Computed values

According to r2SCAN with HSE06 band edges, the Vac_Cu defect in Cu2CdSiS4 (space group Pmn21, no. 31) (growth conditions giving the lowest defect formation energy) has a formation energy with Fermi level in mid gap of -0.11 eV.